DFT results

Within r2SCAN+rVV10 with HSE06 band edges, Mg on the In site in rhombohedral indium(III) bromide (R-3) (in the growth environment that most promotes this defect) (remark: further charges may be stable) is found to have a defect formation energy at mid-gap of 1.08 eV.

Within r²SCAN, tetragonal TaNb₄Si₃ (I4/mcm) is found to have a Ta 5d partial density of states at the Fermi level per eV per Ta atom of 0.39, a Nb 4d partial density of states at the Fermi level per eV per Nb atom of 0.61 and a Si 3p partial density of states at the Fermi level per eV per Si atom of 0.11.

Within HSE, monoclinic Na₂Ge₂Se₅ (P2₁/c) is found to have a mean distance between the Na site and its first-shell neighbors of 3.227 angstrom.

orthorhombic CaNi₅Ga₂ (Immm) was studied in r²SCAN, where its ⟨q_Bader⟩(Ca) equals 1.38 e, its ⟨q_Bader⟩(Ni) equals -0.30 e and its ⟨q_Bader⟩(Ga) equals 0.06 e.

Within PET-MAD, harmonic, on a structure that the potential relaxed and DFT didn't, Mg3Cd2O5 (P21/m) is found to have a lowest zone-center optical phonon frequency (MLIP, imaginary shown as negative) of 17 cm^-1, a ML-potential frequency of the top Gamma-point phonon excluding the LO shift of 699 cm^-1, a phonon ω_min over cell-doubling q (ML potential, < 0 if imaginary) of 9 cm^-1, a frequency of the most unstable phonon mode with a machine-learned interatomic potential (negative, or 0 if all modes are stable) of 0 cm^-1, a MLIP maximum phonon frequency of 699 cm^-1 and a mean phonon frequency ⟨ω⟩ (MLIP) of 328 cm^-1.

Within r2SCAN+rVV10 shifted to the HSE06 gap, C7H7NO3 (P-1) is found to have a zero-frequency electronic refractive index of 1.86, a high-frequency dielectric constant of 3.47, an index of refraction at 589 nm of 1.96, a long-wavelength refractive-index anisotropy of 0.584, a birefringence at 589 nm of 0.746 and an Abbe number of 9.7.

Within r²SCAN, monoclinic NiPdAg₂O₄ (P2/m) ((001) plane strained biaxially by +1%) is found to have a lowest q = 0 optical phonon frequency ν_opt (minus sign if imaginary) of 31.03 cm^-1.

tetragonal CoPt₂Zn (P4/mmm) was studied in r²SCAN, where its shear modulus equals 86.5 GPa, its Poisson ratio (ν) equals 0.32, its crystal density equals 15.5 g/cm³, its bulk modulus B equals 210 GPa and its universal elastic anisotropy index equals 0.51.